Computed values

r2SCAN meta-GGA run on La4Pd10In21 (C2/m) finished: ΔHf = -0.65 eV per atom
r2SCAN+rVV10 run on CaLa2Y3Te6 (C2/m) finished: DOS(EF) = 0.56 per eV per atom
r2SCAN+rVV10 run on ML InSe contacted by Y (0001) (remark: the sheet didn't stay whole) finished: rigid work of separation = 5.17 J/m², interfacial spacing = 1.60 angstrom, contact work function = 3.33 eV, sheet-induced vacuum level shift = 1.81 eV
r2SCAN meta-GGA run on SrW2O7 (P1) finished: ΔHf = -2.61 eV per atom
r2SCAN+rVV10 run on CdF2 (110) (fluorite structure)/Pt3Sn (111) interface finished: interfacial separation = 2.44 angstrom
r2SCAN meta-GGA run on RbAl(SO4)2 (rubidium aluminium sulfate) (P-3m1) finished: volume per atom = 14.4 Å³ per atom
r2SCAN meta-GGA run on LiTiCoSn (F-43m) finished: distance between the nearest lithium and tin atoms = 2.63 angstrom, distance between the nearest lithium and titanium atoms = 2.63 angstrom, distance between the nearest titanium and cobalt atoms = 2.63 angstrom
r2SCAN+rVV10 run on SrAg2SnSe4 (I222) finished: ΔE_hull = 10 meV/atom, energy of cohesion = 3.62 eV per atom, ρ = 5.79 g cm⁻³, energy of formation including the spin-orbit interaction = -0.801 eV per atom